First-principles data

GaFe$_3$Lu$_2$ (P6$_3$/mmc, hexagonal) by r2SCAN => theoretical density 9.98 g/cm3, energy above the convex hull of competing phases 51 meV per atom, cohesive energy 4.48 eV atom⁻¹, Fermi-level density of states 0.76 per eV per atom
MoN$_2$ (P6$_3$/mmc, hexagonal) by PBE => theoretical density 7.18 g/cm3, energy above the convex hull of competing phases 21 meV per atom, cohesive energy 5.92 eV atom⁻¹
PtNa$_2$Br$_4$ (I4/m, tetragonal) by rev-vdW-DF2 => theoretical density 4.66 g/cm3, energy above the convex hull of competing phases 72 meV per atom
Ga2BiSb (I-42d) by PBE => theoretical density 6.16 g/cm3, cohesive energy 2.69 eV atom⁻¹, Fermi-level density of states 0.04 per eV per atom
PdLiB (F$\bar{4}$3m, cubic) by r2SCAN => theoretical density 6.09 g/cm3, energy above the convex hull of competing phases 386 meV per atom, cohesive energy 3.96 eV atom⁻¹, Fermi-level density of states 0.32 per eV per atom
In$_2$BaSe$_4$ (P4/nbm, tetragonal) by r2SCAN => theoretical density 5.07 g/cm3, energy above the convex hull of competing phases 18 meV per atom, cohesive energy 3.67 eV atom⁻¹
In$_4$ZnP$_4$S (R3m, rhombohedral) by r2SCAN+rVV10 => theoretical density 4.63 g/cm3, energy above the convex hull of competing phases 38 meV per atom, cohesive energy 3.39 eV atom⁻¹
NOBrF$_4$ (I4cm, tetragonal) by r2SCAN+D4 => theoretical density 3.03 g/cm3, energy above the convex hull of competing phases -34 meV per atom
NiCo$_3$UB (P6/mmm, hexagonal) by r2SCAN => theoretical density 11.28 g/cm3, energy above the convex hull of competing phases 22 meV per atom, cohesive energy 5.30 eV atom⁻¹, Fermi-level density of states 0.80 per eV per atom
Bi$_2$RhCoZr$_2$ (I$\bar{4}$2d, tetragonal) by PBE => theoretical density 9.94 g/cm3, energy above the convex hull of competing phases 9 meV per atom, cohesive energy 5.26 eV atom⁻¹
NiGd$_2$Si$_2$ (Amm2, orthorhombic) by r2SCAN => theoretical density 7.08 g/cm3, energy above the convex hull of competing phases 16 meV per atom, cohesive energy 5.20 eV atom⁻¹, Fermi-level density of states 0.54 per eV per atom
Ba$_3$GaO$_6$B (P$\bar{3}$, trigonal), spin-paired calculation by r2SCAN+U => theoretical density 4.89 g/cm3